Q: What does PBEsol give for ilmenite-type MgGeO3?
A: The unit cell volume (hexagonal axes, 30 atoms) is 294.2 Å³.

Task: estimate the HSE06 result for the In-Bi compound InBi (space group No. 129).
Answer: unit cell volume (Z = 2) 122.2 Å³ and volume per atom 30.56 Å³

Task: estimate the r2SCAN+SOC result for the Sr-Au compound SrAu5 (space group No. 216).
Answer: unit cell volume (Z = 4) 487.1 Å³ and volume per atom 20.30 Å³

Task: estimate the PBEsol result for B1 LaSe.
Answer: unit cell volume 218.1 Å³ and number of formula units Z 4

Task: estimate the r2SCAN+rVV10 result for NbSbS2 (space group P-6m2).
Answer: unit cell volume 83.24 Å³ and number of formula units Z 1

Q: What does r2SCAN+rVV10 give for the scandium zirconium nitride Sc2ZrN3 (space group No. 71)?
A: The unit cell volume (12 atoms) is 138.1 Å³ and the volume per atom is 11.51 Å³.

Q: What does HSE06 give for K2NiF4-type Sr2TiO4?
A: The unit cell volume (Z = 2) is 189.7 Å³.

Task: estimate the PET-MAD-S 1.6 (machine-learned potential) result for the Sr-Rh-Zn compound Sr2Rh3Zn (space group No. 166).
Answer: unit cell volume (hexagonal axes, 18 atoms) 342.0 Å³

Q: What does r2SCAN+rVV10 give for K2ThSe3 (space group C2/m)?
A: The unit cell volume (Z = 4) is 763.0 Å³.

Q: What does AM05 give for Ga2BN3 (space group R3)?
A: The unit cell volume (hexagonal axes) is 339.6 Å³ and the number of atoms in the cell is 36.

Task: estimate the PET-MAD-S 1.6 (machine-learned potential) result for NbSiC2 (space group P63mc).
Answer: unit cell volume 98.41 Å³ and number of formula units Z 2

Q: What does HISS give for the Ti-Ga compound Ti5Ga (space group No. 65)?
A: The unit cell volume (12 atoms) is 197.8 Å³.

Q: What does r2SCAN give for the Cs-K-Bi compound Cs2KBi (space group No. 216)?
A: The unit cell volume is 753.3 Å³, the number of atoms in the cell is 16 and the volume per atom is 47.08 Å³.

Q: What does r2SCAN give for the barium silver telluride Ba2Ag2Te3 (space group No. 166)?
A: The unit cell volume (hexagonal axes) is 733.5 Å³, the number of atoms in the cell is 21 and the volume per atom is 34.93 Å³.

Task: estimate the rVV10 result for B2 YIr (space group No. 221).
Answer: unit cell volume (Z = 1) 41.38 Å³

Q: What does PBEsol give for the indium gallium aluminum oxide InGaAl2O6 (space group No. 8)?
A: The unit cell volume (20 atoms) is 216.6 Å³.

Q: What does mBEEF give for the lithium lanthanum rhodium antimonide LiLaRhSb (space group No. 216)?
A: The unit cell volume (Z = 4) is 310.2 Å³ and the volume per atom is 19.39 Å³.

Task: estimate the r2SCAN result for the gadolinium nickel phosphide Gd2NiP2 (space group No. 194).
Answer: unit cell volume 196.3 Å³, number of atoms in the cell 10 and volume per atom 19.63 Å³

Task: estimate the PBEsol+D3(BJ) result for rock-salt CsH.
Answer: unit cell volume 228.1 Å³ and number of formula units Z 4

Q: What does HSE06 give for the Ti-W compound Ti4W5 (space group No. 139)?
A: The unit cell volume is 289.9 Å³ and the number of atoms in the cell is 18.

Task: estimate the GFN1-xTB (tight binding) result for Bi8TeSe3S2 (space group No. 6).
Answer: unit cell volume (14 atoms) 380.4 Å³

Q: What does PBEsol give for ScGaN2 (space group P3m1)?
A: The unit cell volume is 51.15 Å³ and the number of formula units Z is 1.

Task: estimate the MACE-MPA-0 (machine-learned potential) result for In2AlGaAsSb3 (space group No. 38).
Answer: unit cell volume 503.0 Å³ and number of formula units Z 2

Q: What does PBEsol give for SiGe2Sb4 (space group No. 11)?
A: The unit cell volume (Z = 2) is 446.5 Å³.